compound; symmetry; theory; wavelength (dip in reflectance) [nm]; reflectance (dip in reflectance) [%]
La6P2Te3S; C2/m, monoclinic; r2SCAN+rVV10; 680; 11
Ba2SiN2; Cmce, orthorhombic; r2SCAN; 660; 19
Pt2ZrGa; Fm-3m, cubic; r2SCAN; 420; 33
Y5Mg4Ru4; I4/m, tetragonal; r2SCAN; 550; 57
Sc5Ti; Cmmm, orthorhombic; r2SCAN; 420; 43
filled skutterudite NdOs4P12; -; r2SCAN; 520; 40
Sc5MgP6; C2/m, monoclinic; r2SCAN; 510; 34
Sc5WRu6; Cmmm; r2SCAN; 410; 48
β-ErH2; Fm-3m, cubic; r2SCAN; 660; 1
NaRe2O2Cl6; Immm, orthorhombic; r2SCAN+rVV10; 510; 22
ScRu3Ga2; Cmmm, orthorhombic; r2SCAN; 610; 41
Y6PTe5; C2/m, monoclinic; r2SCAN+rVV10; 480; 18
BaBiO3; Pm-3m, cubic; r2SCAN; 630; 0.0
SrIr4Si3; P4/mmm, tetragonal; r2SCAN; 720; 41
LaYAg2As4; P4mm, tetragonal; r2SCAN; 430; 40
TiRh5; Cmmm, orthorhombic; r2SCAN; 500; 69
ordered Hf0.75Ti0.25Ir3; P4/mmm, tetragonal; r2SCAN; 690; 47
CaAu4Sn5; Immm, orthorhombic; r2SCAN; 450; 53
RhGa2Al6; P-62m; r2SCAN; 450; 68
HfP2; Pnma; r2SCAN; 610; 46
Ca2MgPd3Ga4; P-4m2, tetragonal; r2SCAN; 390; 33
TaMoZn4; F-43m, cubic; r2SCAN; 630; 50
Mn3Co4Ga; I4/mmm, tetragonal; r2SCAN; 740; 36
Sc2Ir5GeB2; P4/mbm; r2SCAN; 670; 44